Calculated properties

Task: estimate the MACE-MPA-0 (machine-learned potential) result for 4H-Ge (P63/mmc) (+2.25% biaxial strain in the (10-10) plane).
Answer: lowest optical phonon at the zone centre (negative if imaginary) 55.75 cm⁻¹